First-principles data

compound  symmetry  functional  remark  result
MgZn3Te4  P3m1  B3PW91  -  cell volume 242.1 Å³; number of formula units Z 1
MnCo2Sn3  Cmmm  hybrid DFT (HSE06)  doubtful: it relaxed to a cell whose proportions differ from the given one's by over 8%  unit cell volume (Z = 2) 235.1 Å³
BeSSeTeZn2  C2  DFT-PBEsol  -  unit cell volume (Z = 4) 505.6 Å³
AgCs4O2RbSe  P4/mmm  hybrid DFT (HSE06)  -  conventional cell volume 333.4 Å³; number of formula units Z 1
CdCo2MgO4  Cmmm  PET-OMat-S (machine-learned potential)  -  unit-cell volume 172.5 Å³; number of formula units Z 2
AgPd2Pt  P4/mmm  EAM (force field)  -  unit cell volume (4 atoms) 60.84 Å³
AsGaInSb  Pmm2  r2SCAN+rVV10  -  volume of the conventional unit cell (4 atoms) 113.5 Å³
Co6TiZr5  C2/m  DFT (r2SCAN)  -  cell volume (Z = 2) 378.5 Å³; volume per atom 15.77 Å³
K3BaNb4O12  Im-3m  DFT (r2SCAN)  -  cell volume V 521.2 Å³; number of formula units Z 2
InN2Sc  R-3m  DFT-PBE  -  unit-cell volume (hexagonal axes) 147.4 Å³; number of formula units Z 3
GeInO7ScSi  P1  PET-OMat-S+D3(BJ) (machine-learned potential)  -  unit cell volume (11 atoms) 136.6 Å³; volume per atom 12.42 Å³
PrCd2  Fd-3m  DFT-PBE  -  cell volume 622.8 Å³; number of formula units Z 8; volume per atom 25.95 Å³
tetradymite-type Sb2SeTe2  -  rev-vdW-DF2  -  unit-cell volume (hexagonal axes) 503.6 Å³; number of atoms in the cell 15
InLiPtZr  F-43m  r2SCAN+rVV10  -  unit cell volume (16 atoms) 273.0 Å³
O3PtSe  C2/m  r2SCAN+rVV10  -  cell volume V 282.2 Å³; number of atoms in the cell 20
Cu3Ni  P-6m2  EAM (force field)  -  unit cell volume (Z = 1) 47.09 Å³; volume per atom 11.77 Å³
TlErS2  R-3m  r2SCAN+rVV10  -  unit cell volume (hexagonal axes, 12 atoms) 301.7 Å³
HfPdSb3Ta  I2_12_12_1  vdW-DF2  -  volume of the unit cell (24 atoms) 567.3 Å³
pseudowollastonite-type O3SiSr  -  rigid-ion Morse (force field)  -  unit cell volume (60 atoms) 922.7 Å³
wurtzite CSn  -  DFT-PBE  -  unit-cell volume 65.67 Å³; number of formula units Z 2
HgO4S  Pmn2_1  revPBE+D3  -  unit cell volume (12 atoms) 158.8 Å³
SbSe4Te  C2/c  rev-vdW-DF2  -  conventional cell volume (48 atoms) 1289 Å³
L12 Pt3Ag  Pm-3m  DFT (r2SCAN)  -  conventional cell volume 62.48 Å³; number of atoms in the cell 4
O6Si2Sn  C2  r2SCAN+D3(BJ)-ATM  -  volume of the conventional unit cell 247.2 Å³; number of atoms in the cell 18; volume per atom 13.73 Å³